Calculated properties

Within r²SCAN+U, Sr3Fe2IrO9 in P-3m1 is found to have a sizes of spin moments (with spin-orbit coupling, Fe) of 3.82 μB and a sizes of spin moments (with spin-orbit coupling, Ir) of 1.12 μB.

Within r²SCAN, EuO8Os2Tl in C2/c is found to have a sizes of spin moments (with spin-orbit coupling, Eu) of 6.20 μB and a sizes of spin moments (with spin-orbit coupling, Os) of 0.44 μB.

Within r²SCAN+rVV10, Cl7PuRb3 in Cm is found to have a sizes of spin moments (with spin-orbit coupling, Pu) of 3.68 μB and a net spin moment (with spin-orbit coupling) of 3.85 μB per formula unit.

Within r²SCAN, Heusler AlIr2Mn in Fm-3m is found to have a sizes of spin moments (with spin-orbit coupling, Mn) of 3.75 μB.

CrFr4S4 in P42/nmc was studied in r²SCAN+rVV10, where its sizes of spin moments (with spin-orbit coupling, Cr) equals 1.82 μB.

Within r²SCAN+rVV10, Tl2Ce2TiS6 in C2/m is found to have a sizes of spin moments (with spin-orbit coupling, Ce) of 0.95 μB.

SeTe7V3W in R3m was studied in r²SCAN+rVV10, where its sizes of spin moments (with spin-orbit coupling, V) equals 1.20 μB and its net spin moment (with spin-orbit coupling) equals 1.02 μB per formula unit.

MnMoO6Sn in P42nm was studied in r²SCAN+U, where its sizes of spin moments (with spin-orbit coupling, Mn) equals 3.44 μB, its sizes of spin moments (with spin-orbit coupling, Mo) equals 0.58 μB and its net spin moment (with spin-orbit coupling) equals 5.00 μB per formula unit.

Within r²SCAN+rVV10, LiPaSe4Zr in Imma is found to have a sizes of spin moments (with spin-orbit coupling, Pa) of 0.89 μB, a sizes of spin moments (with spin-orbit coupling, Zr) of 0.42 μB and a net spin moment (with spin-orbit coupling) of 1.88 μB per formula unit.

Within r²SCAN, Mn5Sb4 in P-6m2 is found to have a sizes of spin moments (with spin-orbit coupling, Sb) of 0.15 μB and a net spin moment (with spin-orbit coupling) of 18.07 μB per formula unit.

Hf4Rh3Ti in Pmmm was studied in r²SCAN, where its sizes of spin moments (with spin-orbit coupling, Ti) equals 1.42 μB.

PbMn2SnO8 in Cmmm was studied in r²SCAN+U, where its sizes of spin moments (with spin-orbit coupling, Mn) equals 2.67 μB.

Cm3AsS2 in Immm was studied in r²SCAN, where its sizes of spin moments (with spin-orbit coupling, Cm) equals 6.55 μB.

Within r²SCAN+rVV10, ScTe in P-6m2 is found to have a sizes of spin moments (with spin-orbit coupling, Sc) of 0.46 μB and a net spin moment (with spin-orbit coupling) of 0.85 μB per formula unit.

Within r²SCAN, alpha-CoSn3 is found to have a sizes of spin moments (with spin-orbit coupling, Co) of 1.03 μB.

Within r²SCAN, Ag2Na3O6Sb in C2/m is found to have a sizes of spin moments (with spin-orbit coupling, Ag) of 0.39 μB.

AmOBr in P4/nmm was studied in r²SCAN+rVV10, where its sizes of spin moments (with spin-orbit coupling, Am) equals 5.24 μB and its net spin moment (with spin-orbit coupling) equals 5.84 μB per formula unit.

Within r²SCAN, Gd4Hf3O12 in P-1 is found to have a sizes of spin moments (with spin-orbit coupling, Gd) of 6.81 μB.

Within r²SCAN, HSeU in P-6m2 is found to have a sizes of spin moments (with spin-orbit coupling, U) of 2.12 μB and a net spin moment (with spin-orbit coupling) of 2.86 μB per formula unit.

Sr4Bi4Mn2Nb4O23 in C2/m was studied in r²SCAN+U, where its sizes of spin moments (with spin-orbit coupling, Mn) equals 3.11 μB.

Within r²SCAN, AcAlO6Pu in P312 is found to have a sizes of spin moments (with spin-orbit coupling, Pu) of 1.84 μB and a net spin moment (with spin-orbit coupling) of 1.81 μB per formula unit.

Within r²SCAN+rVV10, Br6Cs2KYb in Fm-3m is found to have a sizes of spin moments (with spin-orbit coupling, Yb) of 0.76 μB.

Within r²SCAN+U, CrIrO4 in P2/c is found to have a sizes of spin moments (with spin-orbit coupling, Cr) of 2.19 μB, a sizes of spin moments (with spin-orbit coupling, Ir) of 0.51 μB, a sizes of spin moments (with spin-orbit coupling, O) of 0.16 μB and a net spin moment (with spin-orbit coupling) of 1.26 μB per formula unit.

Within r²SCAN+rVV10, CeRb2Se6U2 in C2/m is found to have a sizes of spin moments (with spin-orbit coupling, Ce) of 1.02 μB, a sizes of spin moments (with spin-orbit coupling, U) of 2.21 μB and a net spin moment (with spin-orbit coupling) of 5.76 μB per formula unit.